1. C6H9N3S3 in P63/m: r2SCAN+rVV10 magnitude of the S quadrupole coupling constant 34.1 MHz, S NQR frequency ν_NQR (highest line) 19.3 MHz
2. CaMgGa3 in I-4m2: DFT-r2SCAN magnitude of the Mg quadrupole coupling constant 6.15 MHz, Mg NQR frequency ν_NQR (highest line) 1.84 MHz
3. C20H20N2O8Zn in P-1: r2SCAN+rVV10 magnitude of the Zn quadrupole coupling constant 7.54 MHz, Zn NQR frequency ν_NQR (highest line) 2.12 MHz
4. MoNi4Ru in C2/m: DFT-r2SCAN magnitude of the Ru quadrupole coupling constant 22.2 MHz, Ru NQR frequency ν_NQR (highest line) 6.19 MHz
5. Li4MnH6 in Im-3m: DFT-r2SCAN magnitude of the Mn quadrupole coupling constant 73.0 MHz, Mn NQR frequency ν_NQR (highest line) 21.7 MHz, V_zz(H) 0.69 ×10²¹ V/m², electric field gradient asymmetry η at the hydrogen nucleus 0.15, magnitude of the H quadrupole coupling constant 0.047 MHz, H NQR frequency ν_NQR (highest line) 0.037 MHz
6. C30H30ClNO6S in P1: r2SCAN+rVV10 magnitude of the S quadrupole coupling constant 7.29 MHz, S NQR frequency ν_NQR (highest line) 3.64 MHz, V_zz(Cl) 34.5 ×10²¹ V/m², electric field gradient asymmetry η at the chlorine nucleus 0.12, magnitude of the Cl quadrupole coupling constant 68.2 MHz, Cl NQR frequency ν_NQR (highest line) 34.2 MHz
7. MnCoGe4 in I4/m: DFT-r2SCAN magnitude of the Ge quadrupole coupling constant 26.7 MHz, Ge NQR frequency ν_NQR (highest line) 4.20 MHz
8. Ca3MgBr6Cl2 in C2/m: r2SCAN+rVV10 magnitude of the Cl quadrupole coupling constant 9.28 MHz, Cl NQR frequency ν_NQR (highest line) 5.03 MHz
9. CaLa2Ag6 in P6/mmm: DFT-r2SCAN magnitude of the La quadrupole coupling constant 22.4 MHz, La NQR frequency ν_NQR (highest line) 4.81 MHz, V_zz(Ag) 9.86 ×10²¹ V/m², electric field gradient asymmetry η at the silver nucleus 0.17
10. LaPt4Zn in Cmmm: DFT-r2SCAN magnitude of the Zn quadrupole coupling constant 20.3 MHz, Zn NQR frequency ν_NQR (highest line) 5.47 MHz
11. Mg4PdCu in I422: DFT-r2SCAN magnitude of the Pd quadrupole coupling constant 144 MHz, Pd NQR frequency ν_NQR (highest line) 43.3 MHz, V_zz(Cu) -6.32 ×10²¹ V/m², electric field gradient asymmetry η at the copper nucleus 0.00, magnitude of the Cu quadrupole coupling constant 33.6 MHz, Cu NQR frequency ν_NQR (highest line) 16.8 MHz
12. SrMgZn2 in P63/mmc: DFT-r2SCAN magnitude of the Mg quadrupole coupling constant 9.86 MHz, Mg NQR frequency ν_NQR (highest line) 2.96 MHz, V_zz(Zn) 4.41 ×10²¹ V/m², electric field gradient asymmetry η at the zinc nucleus 0.00, magnitude of the Zn quadrupole coupling constant 13.0 MHz, Zn NQR frequency ν_NQR (highest line) 3.90 MHz